DFT results

compound	symmetry	functional	phonon-limited resistivity at 300 K [μΩ cm]	experiment
B2 RuGa	-	GGA-PBEsol	11.2	-
PtBe	P4/mmm, No. 123	r2SCAN meta-GGA	5.8	-
rock-salt TiC	Fm-3m	GGA-PBEsol	12.4	resistivity 60 μΩ cm (298 K)
YCu2Ge2	I4/mmm	GGA-PBEsol	12.4	-